Compound  Symmetry  Method  Unit cell volume [Å³]  Number of atoms in the cell  Volume per atom [Å³]
CaY2Cu2  P4/mbm, #127  r2SCAN meta-GGA  242.7  10  24.27